First-principles data

* As2CaMgNa2 (P-4m2, #115): BLYP unit cell volume (Z = 1) 165.4 Å³
* La2ScSi2 (P4/mbm, #127): r2SCAN+rVV10 unit cell volume 253.5 Å³, number of formula units Z 2
* W (tungsten): LAK unit cell volume (2 atoms) 33.00 Å³, volume per atom 16.50 Å³
* La2Sc3P4As (Imm2): HSE unit cell volume 454.7 Å³, number of formula units Z 2
* rock salt rubidium hydride (Fm-3m, #225): PET-OMAD-S (machine-learned potential) unit cell volume (Z = 4) 208.9 Å³
* Sr2MnMoO6 (I4/m): GGA-PBEsol (remark: doubtful) unit cell volume (Z = 2) 232.0 Å³, volume per atom 11.60 Å³
* HfO6SnZn2 (R3, #146): GGA-PBEsol unit cell volume (hexagonal axes) 342.7 Å³, number of atoms in the cell 30, volume per atom 11.42 Å³
* BaGa2S6Si (P1, #1): HSE06+D3 unit cell volume 218.9 Å³, number of formula units Z 1, volume per atom 21.89 Å³
* BiNbO6Sr2 (Amm2, #38): GGA-PBE unit cell volume (20 atoms) 479.0 Å³
* NaScTi2O6 (P21/m): PBE0 unit cell volume (20 atoms) 266.4 Å³
* ordered K0.5Na0.5HgBi (P-4m2, #115): r²SCAN unit cell volume (6 atoms) 188.1 Å³, volume per atom 31.35 Å³
* CsLaSi4 (P-3m1, #164): r²SCAN unit cell volume 154.3 Å³, number of formula units Z 1, volume per atom 25.72 Å³
* Ag2Cl6Zr (R-3, #148): PET-MAD-S 1.6+D3(BJ) (machine-learned potential) unit cell volume (hexagonal axes, 27 atoms) 659.5 Å³
* B4VW (Pmmm, #47): GGA-PBEsol unit cell volume 49.21 Å³, number of atoms in the cell 6, volume per atom 8.202 Å³
* Pb3Y5 (P6_3/mcm, #193): LDA unit cell volume (16 atoms) 440.6 Å³
* AlGa3N2P2 (Cm, #8): r²SCAN unit cell volume 244.8 Å³, number of formula units Z 2
* Br8Ti3 (C2, #5): r2SCAN+rVV10 unit cell volume (22 atoms) 586.1 Å³, volume per atom 26.64 Å³
* Cu2Ru4Ta3 (I4/mmm, #139): r²SCAN unit cell volume (18 atoms) 264.1 Å³, volume per atom 14.67 Å³
* Sn3Te5Zn2 (R-3m, #166): PET-OMat-S (machine-learned potential) unit cell volume (hexagonal axes, 30 atoms) 872.5 Å³
* C49-titanium disilicide: PET-OMat-S (machine-learned potential) unit cell volume (12 atoms) 172.7 Å³, volume per atom 14.40 Å³
* AlAsCdSe (R3m, #160): GGA-PBEsol unit cell volume (hexagonal axes) 302.1 Å³, number of formula units Z 3
* LaCdSi (I41md): GGA-PBEsol unit cell volume (Z = 4) 291.8 Å³, volume per atom 24.31 Å³
* O9Ra3Y4 (R-3, #148): r2SCAN+rVV10 unit cell volume (hexagonal axes) 831.4 Å³, number of formula units Z 3
* Ge2Mg5Sr (Immm, #71): LDA unit cell volume 355.0 Å³, number of formula units Z 2